Calculated properties

## AcSBr (space group P2<sub>1</sub>/c, no. 14)
r2SCAN+rVV10 results
total magnetic moment: 0.00 μB/formula unit